LaLuSb2 (space group P4/mmm) | PET-OMat-S (machine-learned potential) | cell volume V (4 atoms): 127.5 Å³ | volume per atom: 31.88 Å³